Calculated properties

DFT (r2SCAN) run on Sr5O(AsO4)3 (P63/m) finished: K0 = 74 GPa